{"formula": "Pd3Co2AgIn2", "sg": "R3m", "xc": "DFT (r2SCAN)", "remark": "another spin order may be lower", "total magnetic moment [μB per formula unit]": 4.07}